## YInTeO6 (space group P312)
DFT-r2SCAN results
occupation n_5s per Te atom: 0.7
Te 5s-band center vs. VBM (occupied states): -8.88 eV
occupation n_5p per Te atom: 1.2
Te 5p-band center vs. VBM (occupied states): -4.88 eV
occupation n_2p per O atom: 5.0
O 2p-band center vs. VBM (occupied states): -2.01 eV

## SrPt5Ge2 (space group Immm)
DFT-r2SCAN results
occupation n_5d per Pt atom: 9.1
centroid of the occupied Pt 5d PDOS (E_F = 0): -3.57 eV
occupation n_4s per Ge atom: 1.5
centroid of the occupied Ge 4s PDOS (E_F = 0): -9.70 eV
occupation n_4p per Ge atom: 2.9
centroid of the occupied Ge 4p PDOS (E_F = 0): -4.73 eV

## BaSrGaGeN (space group P2_1/m)
r²SCAN+rVV10 results
occupation n_5p per Ba atom: 5.9
Ba 5p-band center vs. VBM (occupied states): -13.24 eV
occupation n_4s per Ga atom: 1.1
Ga 4s-band center vs. VBM (occupied states): -6.90 eV
occupation n_4p per Ga atom: 1.8
Ga 4p-band center vs. VBM (occupied states): -3.30 eV

## NiRh (space group C2/m)
DFT-r2SCAN results
occupation n_3d per Ni atom: 8.7
centroid of the occupied Ni 3d PDOS (E_F = 0): -2.23 eV
occupation n_4d per Rh atom: 8.3
centroid of the occupied Rh 4d PDOS (E_F = 0): -2.99 eV